First-principles data

ordered YClI₁.₅Br₀.₅ (P1, triclinic) was studied in r²SCAN+D3(BJ), where its energy of formation equals -2.24 eV per atom.
Ca2LuTaO6 (P21/c) was studied in r²SCAN, where its energy of formation equals -3.48 eV per atom.
Within TPSS, CaAgTe₂ (calcium silver telluride) (P4/mmm, tetragonal) is found to have an energy of formation of -0.75 eV per atom.
Within vdW-DF3-opt2, PdTc2O8 (P-4) is found to have an energy of formation of -1.25 eV per atom.